orthorhombic germanium(IV) sulfide (Fdd2, No. 43), antimony-for-germanium substitution (Sb_Ge), site 16b at 0.12 0.11 0.27 by r²SCAN+rVV10 with HSE06 band edges => ZPL position for electron capture by a center of charge +1 1.83 eV, E_rel (e⁻ capture at q = +1) 0.70 eV, mean phonon energy ħω for electron capture at q = +1 29 meV, classical nonradiative multiphonon (NMP) barrier for electron capture in charge state +1 0.45 eV, Eem (radiative e⁻ capture, initial charge +1) 1.13 eV, luminescence band width at room temperature for capture of an electron by the defect with charge +1 0.47 eV
Cu2NaTeCl8 (P-1, No. 2) by r²SCAN+rVV10 => net spin moment 0.08 Bohr magnetons per atom
amorphous In2O3-SiO2-SnO2-WO3 (molar ratio 61.3:21:9.7:8.1) by r²SCAN+rVV10 (remark: a learned potential made the glass; this method failed its lab check; its conductivities tend to be low) => Allen-Feldman thermal conductivity at 600 K 0.780 W/(m·K)
PuK2Br4Cl2 (C2/m, No. 12) by r²SCAN+U => centre of gravity of the occupied Br 4p states with respect to the top of the valence band -1.08 eV, chlorine 3p occupation number per atom 5.4, centre of gravity of the occupied Cl 3p states with respect to the top of the valence band -1.64 eV
CrS2H (Pnma, No. 62) by DFT (r2SCAN) => calculated min. direct gap 1.27 eV
TiNiAu intermetallic (I4mm, No. 107) by DFT (r2SCAN) => elastic constant C11 223 GPa, elastic constant C12 174 GPa, elastic constant C13 141 GPa, elastic constant C33 276 GPa, elastic constant C44 78.4 GPa, elastic constant C66 121 GPa
CdCl2-type cobalt dichloride, at 600 K by r²SCAN+U+rVV10 => third-order force as a percentage of the second-order force for classical thermal displacements 28, four-phonon percentage of the total scattering rate of heat-carrying phonons 14, Wigner coherence term as a percentage of total κL 7
Ba2InTaO6 (Fm-3m), (311) surface by DFT (r2SCAN) => surface energy γ 1.32 J/m2
potassium hafnium tin telluride (K2HfSnTe4) (P2/m, No. 10) by r²SCAN+rVV10 => calculated energy gap 0.08 eV
Rb2BaMgBr6 (P21/c) by r²SCAN+rVV10 => energy above the hull (EAH) 50 meV atom⁻¹, atomization energy per atom 3.50 eV/atom, density 3.82 g/cc
CaLaCu intermetallic (I4mm, No. 107) by r²SCAN+rVV10 => imaginary part of the interband dielectric function at 0.5 eV 43, imaginary part of the interband dielectric function at 0.75 eV 47, imaginary part of the interband dielectric function at 1 eV 33, imaginary part of the interband dielectric function at 1.25 eV 34, imaginary part of the interband dielectric function at 1.5 eV 21, imaginary part of the interband dielectric function at 2 eV 13
C13H15O4P (P2_1, No. 4) by r²SCAN+rVV10 => carbon 2p occupation number per atom 2.9, centre of gravity of the occupied C 2p states with respect to the top of the valence band -4.94 eV, hydrogen 1s occupation number per atom 0.6, centre of gravity of the occupied H 1s states with respect to the top of the valence band -5.92 eV, phosphorus 3p occupation number per atom 1.3, centre of gravity of the occupied P 3p states with respect to the top of the valence band -6.79 eV
barium zinc germanide (BaZn6Ge2) (P4/mmm, No. 123) by DFT (r2SCAN) => ΔHf -0.19 eV/atom
nickel iron vanadium oxide (NiFeVO4) (Imma, No. 74) by r²SCAN+U (remark: the magnetic order is undecided) => maximum local magnetic moment 3.42 μB, volume magnetization μ0M 0.79 T, energy of the lowest non-ferromagnetic order relative to the ferromagnetic state -22.7 meV per magnetic atom [experiment: NiFeVO4 (spinel, Fd-3m): saturation moment per atom 0.1 μB (0 K)]
Ba(SH)I (P63mc) by r²SCAN+rVV10 => shear elastic modulus 7 GPa, elastic modulus 19 GPa
ZnCsBP2O8 (P-1, No. 2) by DFT (r2SCAN) => energy above the hull (EAH) 0.0 meV atom⁻¹, atomization energy per atom 5.33 eV/atom, density 3.54 g/cc [experiment: density 3.545 g/cm³ (triclinic, calculated from X-ray cell)]